O on P's site in AgP15 (space group P-1) (site 2i at 0.37 0.55 0.63, in the growth that favours it most) was studied in r2SCAN+rVV10 with HSE06 band edges, where its E_f(q = +1, E_F = E_VBM) equals 0.54 eV, its E_f(q = 0, E_F = E_VBM) equals 1.77 eV and its E_f(q = -1, E_F = E_VBM) equals 2.73 eV.
Sm on Zr's site in c-Zr3N4 (space group I-43d) (in equilibrium with the phases into which the crystal would decompose) was studied in r2SCAN with HSE06 band edges, where its E_f(q = 0, E_F = E_VBM) equals 2.72 eV and its E_f(q = -1, E_F = E_VBM) equals 2.73 eV.